Simulation summary

According to r2SCAN meta-GGA, Y3SiN2 [P63/mmc] has a unit cell volume (12 atoms) of 210.0 Å³.
At the SevenNet-0 (machine-learned potential) level, cubic Rh2CuGe [No. 225] shows a unit cell volume (Z = 4) of 216.8 Å³.
At the DFT-LDA level, tetragonal CsRb3F2Br2 [No. 139] shows a unit cell volume of 508.0 Å³, a number of atoms in the cell of 16 and a volume per atom of 31.75 Å³.
According to r2SCAN+rVV10, triclinic KCrVO6 [No. 2] has a conventional cell volume of 282.2 Å³ and a number of atoms in the cell of 18.